r2SCAN+rVV10 run on P (P-1), (100) surface finished: specific surface energy = 0.1 J/m²
GW (G0W0 from r2SCAN) run on Bi3O2Se3 (I4/mmm) finished: computed smallest direct gap = 1.04 eV, Z(VBM) = 0.76, quasiparticle weight at the conduction band minimum = 0.78, computed band gap including spin-orbit coupling = 0.56 eV, computed minimum direct band gap with spin-orbit coupling = 0.56 eV
r²SCAN run on La2NiPt4Ga3 (P-4m2) finished: imaginary part of the dielectric constant due to interband transitions at 3 eV = 9.1, imaginary part of the dielectric constant due to interband transitions at 5 eV = 8.3
DD-RSH-CAM run on beta-Si₃N₄ (P6₃/m), point defect Na_Si finished: E_ZPL (electron capture, initial charge -2) = 3.84 eV, relaxation energy E_rel (electron capture, initial charge -2) = 1.49 eV, emission peak energy for radiative electron capture in charge state -2 = 2.36 eV, luminescence band width at 300 K for capture of an electron by the defect with charge -2 = 0.85 eV
r2SCAN+rVV10 run on monoclinic C₂H₈CoMoN₂O₄ (P2₁/c) finished: hole mass along the b-axis = 8.2 m₀, effective mass of holes in the c direction = 14 m₀
r²SCAN run on tetragonal Ce₂BiON (I4̄m2) finished: computed band gap = 0.0 eV
r2SCAN+U run on trigonal CuFeIrO₆ (P3̄1c) finished: magnitude of the Cu spin magnetic moment with spin-orbit coupling = 0.67 Bohr magnetons, magnitude of the Fe spin magnetic moment with spin-orbit coupling = 3.76 Bohr magnetons, magnitude of the Ir spin magnetic moment with spin-orbit coupling = 0.62 Bohr magnetons, magnitude of the O spin magnetic moment with spin-orbit coupling = 0.14 Bohr magnetons, spin contribution to the total magnetic moment with SOC = 5.24 μB per formula unit
r²SCAN run on monoclinic K₂Cu₂GeS₄ (P2/c), point defect Si_Ge, 1 in 4 finished: computed width of the largest electronic gap close to EF = 1.776 eV, computed E_gap (HOMO-LUMO) = 1.776 eV [experiment: undoped K2Cu2GeS4 (monoclinic): band gap 2.3 eV (single crystal)]